First-principles data

[r²SCAN-L] MgCuAs [I41md]: density of states within about 0.2 eV of the Fermi level = 0.281 states/eV per atom